Calculated properties

r2SCAN gives CaZn4 in I4/mmm a spectral reflectance R(λ) at 450 nm of 76 %, a spectral reflectance R(λ) at 550 nm of 71 %, a spectral reflectance R(λ) at 633 nm of 72 % and a spectral reflectance R(λ) at 650 nm of 73 %.
r2SCAN predicts that tetragonal Ba1 In2 Mg4 in P4_2/mnm has a spectral reflectance R(λ) at 450 nm of 69 %, a spectral reflectance R(λ) at 550 nm of 68 %, a spectral reflectance R(λ) at 633 nm of 67 % and a spectral reflectance R(λ) at 650 nm of 67 %.
r2SCAN gives triclinic Au1 H3 Pd6 in P1 a spectral reflectance R(λ) at 450 nm of 56 %, a spectral reflectance R(λ) at 550 nm of 61 %, a spectral reflectance R(λ) at 633 nm of 63 % and a spectral reflectance R(λ) at 650 nm of 63 %.
r2SCAN predicts that Pt2Zn11 in I-43m has a spectral reflectance R(λ) at 450 nm of 67 %, a spectral reflectance R(λ) at 550 nm of 65 %, a spectral reflectance R(λ) at 633 nm of 67 % and a spectral reflectance R(λ) at 650 nm of 67 %.